Computed values

DFT-PBEsol predicts that MnPtNi2 (P4/mmm) has a total spin moment of 4.51 μB per formula unit. DFT-PBEsol gives VNbO4 (Cmmm, #65) (remark: other calculations of this phase find no net moment) a total spin moment of 1.84 μB per formula unit. DFT-r2SCAN gives Co8Ni23Os (P4/mmm, #123) a total spin moment of 33.0 μB per formula unit. WC gives Ca2RuPtO6 (C2/m, #12) (remark: other calculations of this phase find no net moment) a total spin moment of 1.91 μB per formula unit. DFT-r2SCAN gives NiPd2Pt (P4/mmm, #123) a total spin moment of 1.86 μB per formula unit. DFT-r2SCAN gives CsNaNiP2 (Cmcm) a total spin moment of 0.00 μB per formula unit. r2SCAN+U gives CoMnFeRuO6 (R3, #146) a total spin moment of 0.00 μB per formula unit. HSE03 predicts that W2CoSi (F-43m) (remark: another spin order may be lower) has a total spin moment of 1.00 μB per formula unit. DFT-r2SCAN predicts that GaBAs2 (I-42d, #122) has a total spin moment of 0.00 μB per formula unit. DFT (LDA) gives NaBa3SbO6 (R-3c) a total spin moment of 0.00 μB per formula unit. DFT-r2SCAN predicts that LuCuS2 (Pnma, #62) has a total spin moment of 0.00 μB per formula unit. PBE+U gives Mn4PdO5 (P2/m) a total spin moment of 0.01 μB per formula unit. r2SCAN+U gives Fe17InO24 (Imm2) a total spin moment of 29.00 μB per formula unit. DFT-r2SCAN gives SrCo2As2O8 (P-1, #2) a total spin moment of 0.00 μB per formula unit. DFT-r2SCAN gives Zr5Os4Cu (P4/nmm, #129) a total spin moment of 0.00 μB per formula unit. r2SCAN+rVV10 gives KSeCN (P-1) a total spin moment of 0.00 μB per formula unit. HSE06+D3 predicts that FrBHBr3 (Pnma) has a total spin moment of 0.00 μB per formula unit. DFT-r2SCAN predicts that Cu8P (Cmcm, #63) has a total spin moment of 0.00 μB per formula unit. r2SCAN+rVV10 predicts that NaAlS2 (I-42d, #122) has a total spin moment of 0.00 μB per formula unit. DFT-r2SCAN gives Cu3ScGeSe4 (P-43m, #215) a total spin moment of 0.00 μB per formula unit. DFT-r2SCAN predicts that PaVB4 (Pbam) has a total spin moment of 0.00 μB per formula unit. DFT-r2SCAN gives Sr3Mg2RuO3 (P4/nmm) a total spin moment of 0.00 μB per formula unit. DFT-r2SCAN gives zb-CrSb (remark: another spin order may be lower) a total spin moment of 3.0 μB per formula unit. DFT-r2SCAN gives ZrCuSiAs-type LaZnAsO (P4/nmm) a total spin moment of 0.00 μB per formula unit.